DFT results

[r²SCAN] Pd5Zn4In [No. 123]: N(EF) = 0.34 per eV per atom